{"formula": "Y3CuSiSe7", "sg": "P63", "xc": "r2SCAN meta-GGA", "ε(0)": 16.4}
{"formula": "Na2YBiO4", "sg": "P2/m", "case": "at 7.5 GPa", "xc": "DFT (PBEsol)", "ε(0)": 25.2}
{"formula": "ordered Rb₀.₅K₁.₅ZnAsH", "sg": "Pm, monoclinic", "case": "ε_[001] = -1.2%, uniaxial", "xc": "r2SCAN meta-GGA", "ε(0)": 9.1}
{"formula": "LiGeBiSe₃", "sg": "P3m1, trigonal", "xc": "DFT (PBEsol)", "remark": "doubtful", "ε(0)": 90.6}
{"formula": "SrMo₃O₆(PO₄)₂", "sg": "P2₁/m, monoclinic", "xc": "r2SCAN+U and HSE06", "ε(0)": 10.7}
{"formula": "ordered In₀.₈₇₅Al₀.₁₂₅P", "sg": "F4̄3m, cubic", "xc": "r2SCAN and r2SCAN+rVV10", "ε(0)": 12.0}
{"formula": "Cs₃VO(CO₃)(O₂)₂", "sg": "Cm, monoclinic", "xc": "r2SCAN meta-GGA", "ε(0)": 7.0}
{"formula": "Ni₂ScSbO₆", "sg": "R3, rhombohedral", "xc": "PBEsol+U", "ε(0)": 12.9}
{"formula": "Sr₂Sn₃O₈", "sg": "C2/m, monoclinic", "xc": "r2SCAN meta-GGA", "ε(0)": 8.8}
{"formula": "Na₄H₂O₂BrCl", "sg": "Pm, monoclinic", "xc": "r2SCAN meta-GGA", "ε(0)": 6.5}
{"formula": "ZrSiO4", "sg": "I41/amd", "experimental value": "static permittivity 12 (zircon, ceramic, approximate value)", "xc": "r2SCANh", "ε(0)": 12.0}
{"formula": "zinc-blende ZnSe", "sg": "F-43m", "case": "at 2 GPa", "experimental value": "ZnSe (sphalerite, F-43m): static permittivity 9.12 (single crystal, clamped (constant strain))", "xc": "DFT (PBEsol)", "ε(0)": 9.9}
{"formula": "chalcopyrite LiAlTe₂", "xc": "r2SCAN and r2SCAN+rVV10", "ε(0)": 7.6}
{"formula": "β-LiGaO₂", "experimental value": "static permittivity 8.5 (for longitudinal-wave transducer element)", "xc": "PBE0", "ε(0)": 6.6}
{"formula": "half-Heusler TiCoSb", "xc": "r2SCAN meta-GGA", "ε(0)": 29.4}
{"formula": "KMnP", "sg": "P4/nmm", "xc": "r2SCAN+rVV10 and HSE06", "ε(0)": 9.4}